Calculated properties

Formula, Space group, Theory, Remark, Result
Al2SiTe, I-42d, r²SCANh, -, magnetic moment 0.00 μB per formula unit
HfVS3Te, P3m1, PBEsol, another spin order may be lower, net magnetic moment 1.13 μB per formula unit
Rb2HfI4Br2, I4/mmm, r²SCAN, -, total spin moment 0.00 μB/formula unit
Sr2PtGa3, P-6m2, r²SCAN, -, magnetic moment 0.00 μB/formula unit